Simulation summary

YNiSn [P-62m]; r2SCAN meta-GGA; unscreened plasma frequency: 2.86 eV; rms electron group velocity at E_F: 4.17 ×10⁵ m/s; λ × ρ_0: 25.6 ×10⁻¹⁶ Ω m²; minimum unscreened plasma frequency: 2.39 eV; maximum plasma energy ħω_p: 3.64 eV; ρ × λ (best axis): 15.1 ×10⁻¹⁶ Ω m²
Hf4 N8 Zr3 [C2/m]; r2SCAN meta-GGA; unscreened plasma frequency: 5.94 eV; rms electron group velocity at E_F: 9.27 ×10⁵ m/s; λ × ρ_0: 13.6 ×10⁻¹⁶ Ω m²; minimum unscreened plasma frequency: 5.88 eV; maximum plasma energy ħω_p: 6.07 eV; ρ × λ (best axis): 13.3 ×10⁻¹⁶ Ω m²
TiRhSi [Pnma]; r2SCAN meta-GGA; unscreened plasma frequency: 2.65 eV; rms electron group velocity at E_F: 2.16 ×10⁵ m/s; λ × ρ_0: 15.8 ×10⁻¹⁶ Ω m²; minimum unscreened plasma frequency: 2.23 eV; maximum plasma energy ħω_p: 2.99 eV; ρ × λ (best axis): 12.8 ×10⁻¹⁶ Ω m²
Pt1 Se6 Ta2 [C2/m]; r2SCAN+rVV10; unscreened plasma frequency: 2.07 eV; rms electron group velocity at E_F: 5.01 ×10⁵ m/s; λ × ρ_0: 60.8 ×10⁻¹⁶ Ω m²; minimum unscreened plasma frequency: 0.31 eV; maximum plasma energy ħω_p: 3.46 eV; ρ × λ (best axis): 22.4 ×10⁻¹⁶ Ω m²
Ba1 In1 Mg2 Zn1 [I4mm]; r2SCAN meta-GGA; unscreened plasma frequency: 4.13 eV; rms electron group velocity at E_F: 5.38 ×10⁵ m/s; λ × ρ_0: 17.5 ×10⁻¹⁶ Ω m²; minimum unscreened plasma frequency: 3.88 eV; maximum plasma energy ħω_p: 4.60 eV; ρ × λ (best axis): 17.0 ×10⁻¹⁶ Ω m²
Pt1 Zn3 [Pmmn]; r2SCAN meta-GGA; unscreened plasma frequency: 6.76 eV; rms electron group velocity at E_F: 9.40 ×10⁵ m/s; λ × ρ_0: 10.9 ×10⁻¹⁶ Ω m²; minimum unscreened plasma frequency: 5.59 eV; maximum plasma energy ħω_p: 8.45 eV; ρ × λ (best axis): 7.50 ×10⁻¹⁶ Ω m²
Ca1 Ge4 La1 Rh4 [P4/mmm]; r2SCAN meta-GGA; unscreened plasma frequency: 3.80 eV; rms electron group velocity at E_F: 4.73 ×10⁵ m/s; λ × ρ_0: 17.5 ×10⁻¹⁶ Ω m²; minimum unscreened plasma frequency: 3.28 eV; maximum plasma energy ħω_p: 4.68 eV; ρ × λ (best axis): 12.6 ×10⁻¹⁶ Ω m²
Fe1 Pt6 Rh2 [P4_2/mnm]; r2SCAN meta-GGA; unscreened plasma frequency: 5.13 eV; rms electron group velocity at E_F: 4.22 ×10⁵ m/s; λ × ρ_0: 8.83 ×10⁻¹⁶ Ω m²; minimum unscreened plasma frequency: 5.06 eV; maximum plasma energy ħω_p: 5.27 eV; ρ × λ (best axis): 8.51 ×10⁻¹⁶ Ω m²
Ag1 Ca2 Ge2 [C2/m]; r2SCAN meta-GGA; unscreened plasma frequency: 3.14 eV; rms electron group velocity at E_F: 5.17 ×10⁵ m/s; λ × ρ_0: 26.8 ×10⁻¹⁶ Ω m²; minimum unscreened plasma frequency: 2.17 eV; maximum plasma energy ħω_p: 3.86 eV; ρ × λ (best axis): 19.1 ×10⁻¹⁶ Ω m²
Ca1 Pd1 Pt1 Si2 [I-4m2]; r2SCAN meta-GGA; unscreened plasma frequency: 5.16 eV; rms electron group velocity at E_F: 6.00 ×10⁵ m/s; λ × ρ_0: 11.8 ×10⁻¹⁶ Ω m²; minimum unscreened plasma frequency: 5.14 eV; maximum plasma energy ħω_p: 5.20 eV; ρ × λ (best axis): 11.2 ×10⁻¹⁶ Ω m²
Ca5Au2Ga2 [Cmce]; r2SCAN meta-GGA; unscreened plasma frequency: 2.60 eV; rms electron group velocity at E_F: 3.25 ×10⁵ m/s; λ × ρ_0: 25.6 ×10⁻¹⁶ Ω m²; minimum unscreened plasma frequency: 2.42 eV; maximum plasma energy ħω_p: 2.74 eV; ρ × λ (best axis): 23.9 ×10⁻¹⁶ Ω m²
Au7 Zn1 [Fm-3m]; r2SCAN meta-GGA; unscreened plasma frequency: 7.64 eV; rms electron group velocity at E_F: 11.5 ×10⁵ m/s; λ × ρ_0: 10.0 ×10⁻¹⁶ Ω m²